Calculated properties

SeSiTh (I4/mmm) by HSE06 + spin-orbit coupling => undoped Seebeck coefficient at 300 K 22 uV/K
CuNdOTe (P4/nmm) by r2SCAN + spin-orbit coupling => intrinsic Seebeck coefficient along the a axis at 900 K 360 uV/K, undoped c-axis Seebeck coefficient at 900 K -874 uV/K
alpha-mercuric iodide (P42/nmc) by HSE06 + spin-orbit coupling => undoped Seebeck coefficient at 900 K -672 uV/K
Nb2Ru3Si2 (R3m) by HSE06 + spin-orbit coupling => intrinsic Seebeck coefficient along the a axis at 600 K -119 uV/K, intrinsic Seebeck coefficient along the a axis at 900 K -101 uV/K, undoped c-axis Seebeck coefficient at 600 K -561 uV/K, undoped c-axis Seebeck coefficient at 900 K -363 uV/K
Bi2GeTe4 (R-3m) by r2SCAN + spin-orbit coupling (remark: The undoped crystal's own electrons and holes change the coefficient by 10 μV/K or more up to 10¹⁹ per cm³ at 300 K, up to 10²⁰ at 600 K and up to 10²⁰ at 900 K, and the second set's often at heavier doping and lower temperature too. Those values hang on the gap, and on giving electrons and holes the same relaxation time. r2SCAN usually makes a gap too narrow. HSE06 gives these bands a gap of 0.07 eV) => undoped Seebeck coefficient at 300 K 5 uV/K, undoped Seebeck coefficient at 600 K 67 uV/K, undoped Seebeck coefficient at 900 K 64 uV/K
IrPTe (P213) by r2SCAN + spin-orbit coupling (remark: The undoped crystal's own electrons and holes change the coefficient by 10 μV/K or more up to 10¹⁸ per cm³ at 900 K, and the second set's often at heavier doping and lower temperature too. Those values hang on the gap, and on giving electrons and holes the same relaxation time. r2SCAN usually makes a gap too narrow. HSE06 gives these bands a gap of 1.45 eV) => undoped Seebeck coefficient at 600 K 308 uV/K, undoped Seebeck coefficient at 900 K 172 uV/K
Ag2S2SnTe (Cmc21) by r2SCAN + spin-orbit coupling (remark: The undoped crystal's own electrons and holes change the coefficient by 10 μV/K or more up to 10¹⁸ per cm³ at 600 K and up to 10¹⁹ at 900 K, and the second set's often at heavier doping and lower temperature too. Those values, of which some even have their sign reversed, hang on the gap, and on giving electrons and holes the same relaxation time. r2SCAN usually makes a gap too narrow. HSE06 gives these bands a gap of 1.06 eV) => intrinsic Seebeck coefficient along the a axis at 300 K -777 uV/K, intrinsic Seebeck coefficient along the a axis at 600 K -390 uV/K, intrinsic Seebeck coefficient along the a axis at 900 K -266 uV/K, Seebeck coefficient S_b of the undoped material at 300 K -597 uV/K, Seebeck coefficient S_b of the undoped material at 600 K -290 uV/K, Seebeck coefficient S_b of the undoped material at 900 K -194 uV/K
Ag2CaF6Pd (C2/m) by r2SCAN + spin-orbit coupling (remark: The undoped crystal's own electrons and holes change the coefficient by 10 μV/K or more up to 10¹⁸ per cm³ at 900 K, and the second set's often at heavier doping and lower temperature too. Those values hang on the gap, and on giving electrons and holes the same relaxation time. r2SCAN usually makes a gap too narrow. HSE06 gives these bands a gap of 3.35 eV; The holes are so heavy that they may hop rather than move in bands, which the calculation assumes) => undoped Seebeck coefficient at 900 K 441 uV/K
Sb2Sr (P21/m) by r2SCAN + spin-orbit coupling (remark: The undoped crystal's own electrons and holes change the coefficient by 10 μV/K or more up to 10¹⁹ per cm³ at 300 K, up to 10²⁰ at 600 K and up to 10²⁰ at 900 K, and the second set's often at heavier doping and lower temperature too. Those values, of which some even have their sign reversed, hang on the gap, and on giving electrons and holes the same relaxation time. r2SCAN usually makes a gap too narrow. HSE06 gives these bands a gap of 0.07 eV) => undoped Seebeck coefficient at 300 K -8 uV/K, undoped Seebeck coefficient at 600 K -38 uV/K, undoped Seebeck coefficient at 900 K -51 uV/K
HgSe2Zn (Pmn21) by HSE06 + spin-orbit coupling => undoped Seebeck coefficient at 600 K -493 uV/K, undoped Seebeck coefficient at 900 K -349 uV/K
Ag2CdSe2SnTe2 (Fmm2) by HSE06 + spin-orbit coupling => undoped Seebeck coefficient at 300 K -328 uV/K, undoped Seebeck coefficient at 600 K -182 uV/K, undoped Seebeck coefficient at 900 K -128 uV/K
Al2AsCuSe2 (I-4m2) by r2SCAN + spin-orbit coupling (remark: The undoped crystal's own electrons and holes change the coefficient by 10 μV/K or more up to 10¹⁸ per cm³ at 900 K, and the second set's often at heavier doping and lower temperature too. Those values hang on the gap, and on giving electrons and holes the same relaxation time. r2SCAN usually makes a gap too narrow. HSE06 gives these bands a gap of 1.77 eV) => undoped Seebeck coefficient at 600 K -597 uV/K, undoped Seebeck coefficient at 900 K -410 uV/K
As3Cd2I (C2/c) by HSE06 + spin-orbit coupling => undoped Seebeck coefficient along the best-conducting direction at 900 K -446 uV/K, intrinsic Seebeck coefficient along the second most conductive axis at 900 K -691 uV/K, 900 K undoped thermopower along the axis of third-highest σ -255 uV/K
AgIn3Se5 (P1) by HSE06 + spin-orbit coupling => undoped Seebeck coefficient at 900 K -533 uV/K
Ag8F6S (R-3) by r2SCAN + spin-orbit coupling (remark: The undoped crystal's own electrons and holes change the coefficient by 10 μV/K or more up to 10¹⁸ per cm³ at 300 K, up to 10²⁰ at 600 K and up to 10²⁰ at 900 K, and the second set's often at heavier doping and lower temperature too. Those values, of which some even have their sign reversed, hang on the gap, and on giving electrons and holes the same relaxation time. r2SCAN usually makes a gap too narrow. HSE06 gives these bands a gap of 1.08 eV) => intrinsic Seebeck coefficient along the a axis at 300 K -299 uV/K, intrinsic Seebeck coefficient along the a axis at 600 K -172 uV/K, intrinsic Seebeck coefficient along the a axis at 900 K -140 uV/K, undoped c-axis Seebeck coefficient at 300 K -271 uV/K, undoped c-axis Seebeck coefficient at 600 K -175 uV/K, undoped c-axis Seebeck coefficient at 900 K -151 uV/K
Ca5Ga2As6 (Pbam) by HSE06 + spin-orbit coupling => intrinsic Seebeck coefficient along the a axis at 600 K -495 uV/K, intrinsic Seebeck coefficient along the a axis at 900 K -332 uV/K, Seebeck coefficient S_b of the undoped material at 600 K -506 uV/K, Seebeck coefficient S_b of the undoped material at 900 K -384 uV/K, undoped c-axis Seebeck coefficient at 900 K 42 uV/K